Simulation summary

When a (112)-oriented surface of HoFeCo in Imma is calculated with DFT (r2SCAN), the work function Φ is 3.6 eV. When fcc Cu (100)/rhombohedral NiS (10-11), fit 3 is calculated with r2SCAN+rVV10, the smallest cross-interface atomic separation is 2.11 angstrom. We ran DFT (r2SCAN) on Tb4Rh7Sb6 in Im-3m and found that its modulus of elasticity in shear is 60.2 GPa, its Young modulus is 157 GPa, its Poisson's ratio is 0.30, its mass density is 10.3 g/cm3, its K is 132 GPa and its elastic anisotropy index Aᵁ is 0.10. When Ca2Mn2P2N in C2/m is calculated with DFT (r2SCAN), the volume is 17 Å^3/atom.